First-principles data

Formula & Space group & Case & Theory & Remark & Result \\
\hline
Ce2Se4U & I-42d & - & r2SCAN+rVV10 & - & electric field gradient Vzz at Se 2.69 ×10²¹ V/m²; Se quadrupolar asymmetry parameter ηQ 0.21 \\
junction between Ga0.4375In0.5625As and InP grown on InP(001) & - & - & HSE06 + SOC & - & conduction-band offset (InP minus Ga0.4375In0.5625As) 0.330 eV; valence-band offset (Ga0.4375In0.5625As minus InP) 0.453 eV; computed bandgap of Ga0.4375In0.5625As 0.601 eV; computed bandgap of InP 1.38 eV \\
CGeLa2O7 & P-1 & 300 K & r2SCAN & - & 50% thermal conductivity accumulation frequency 49 cm-1; 90% thermal conductivity accumulation frequency 191 cm-1 \\
haydeeite (Cl2Cu3H6MgO6) & - & - & r2SCAN+U+rVV10 & - & total magnetic moment per atom 0.17 μB/atom \\
Ca2O7Ru2 (010) & Ima2 & top layer half a plane of O, then half a plane of Ca2Ru2, half a plane of O and O, from the bulk band edges & r2SCAN & - & surface ionization potential (IP) 5.55 eV \\
Al6NiY & P4/mmm & - & r2SCAN & - & volume-specific absorption cross-section σ_abs/V of a small sphere in H₂O (400–700 nm) 11 μm²/μm³; volume-specific absorption cross-section σ_abs/V of a small sphere in H₂O (700–1350 nm) 4.4 μm²/μm³ \\
AlNi2Sc6 & Immm & - & r2SCAN & - & average volume per atom 19.8 A^3/atom \\
F-43m AlP(110) on R-3 NaBiO3(0001) & - & - & r2SCAN+rVV10 & - & interface separation energy 0.21 J/m2; minimum distance across the interface d_min 2.86 Å; interfacial dipole energy 0.52 eV \\
AgAuNa2Se2 & P-6m2 & - & r2SCAN+SOC & - & ΔHf -0.66 eV/atom \\
Ta3W & P4/mmm & - & r2SCAN & - & mean phonon frequency ⟨ω⟩ for Ta atoms 132 cm-1; mean phonon frequency ⟨ω⟩ for W atoms 132 cm-1 \\
Au2PuZn3 & P6/mmm & - & r2SCAN & - & total magnetic moment per atom 0.99 μB/atom \\
Au2CaLa & Amm2 & - & r2SCAN & - & N(EF) 0.72 per eV per atom \\
Ba2OTe & P4/nmm & Ba vacancy (V_Ba), lattice site 2a (0.75 0.25 0), growth environment most favourable for its incorporation & r2SCAN+rVV10 with HSE06 band edges & further charges may be stable & defect formation energy at mid-gap 1.37 eV \\
K2LiNpSe4 & P2/m & - & r2SCAN+rVV10 & - & average volume per atom 27.4 A^3/atom \\
Sn3S5Se & P31m & sheet, 1 layer & HSE06+BSE & - & Eb (lowest direct exciton) 0.838 eV \\
O8Re2Zn & P-3m1 & - & r2SCAN+rVV10 & - & absolute value of the nuclear quadrupole coupling constant of rhenium 81.2 MHz; position of the highest-frequency peak in the rhenium NQR spectrum 24.4 MHz \\